Computed values

LaSc2Pd2 in I4/mmm by r2SCAN → interband ε2 (0.5 eV) 61, interband ε2 (0.75 eV) 51, interband ε2 (1 eV) 33, interband ε2 (1.25 eV) 33, interband ε2 (1.5 eV) 20, interband ε2 (2 eV) 14
La2ZnAl in P4/mmm by r2SCAN → interband ε2 (0.5 eV) 33, interband ε2 (0.75 eV) 23, interband ε2 (1 eV) 32, interband ε2 (1.25 eV) 43, interband ε2 (1.5 eV) 34, interband ε2 (2 eV) 22
Co3Be2Ge in P-3m1 by r2SCAN → interband ε2 (3 eV) 12, interband ε2 (5 eV) 5.0
YMnRu in Imma by r2SCAN → interband ε2 (3 eV) 17, interband ε2 (5 eV) 7.1
Sr2Rh4GaGe3 in P-4m2 by r2SCAN → interband ε2 (3 eV) 8.0, interband ε2 (5 eV) 4.7
PdCrO4 in I41md by r2SCAN → interband ε2 (0.5 eV) 22, interband ε2 (0.75 eV) 10, interband ε2 (1 eV) 4.9, interband ε2 (1.25 eV) 6.0, interband ε2 (1.5 eV) 8.0, interband ε2 (2 eV) 7.4
Sc4IrAl3 in Pmmm by r2SCAN → interband ε2 (0.5 eV) 22, interband ε2 (0.75 eV) 24, interband ε2 (1 eV) 22, interband ε2 (1.25 eV) 28, interband ε2 (1.5 eV) 33, interband ε2 (2 eV) 27
CrMn6P4 in P-6m2 by r2SCAN → interband ε2 (3 eV) 14, interband ε2 (5 eV) 8.9